Calculated properties

Y2Mg2O5 (space group P-3m1) by PET-MAD, harmonic, on a structure that the potential relaxed and DFT didn't => lowest optical phonon at Γ (negative if imaginary) by a learned potential 18 cm⁻¹, highest phonon at Γ without the LO shift by a learned potential 742 cm⁻¹, lowest phonon among the waves that double the cell (negative if imaginary) by a learned potential 9 cm⁻¹, most imaginary phonon (negative, or 0 if there is none) by a learned potential 0 cm⁻¹, top of the phonon spectrum by a learned potential 742 cm⁻¹, mean phonon frequency by a learned potential 352 cm⁻¹
BaPdSi (space group P213), (110) surface, ending in Ba over BaPdSi by DFT-r2SCAN => surface energy 0.9 J/m2
Sr2BiGaSe5 (space group Cmc21), calculated at 600 K by r2SCAN+rVV10 => cubic forces at classical thermal displacements percent of harmonic 29, four phonon percent of heat carrying phonons scattering 15, tunnelling percent of conductivity 28
cubic MgSe (100) with a chalcopyrite ZnSnSb2 (100) overlayer by r2SCAN+rVV10 => work of separation 0.17 J/m², shortest distance across 3.10 Å, interface dipole -0.14 eV